{"compound": "AlB2-type VB2", "space_group": "No. 191", "method": "PET-OMat-S (machine-learned potential)", "cell volume V [Å³]": 23.59, "number of atoms in the cell": 3}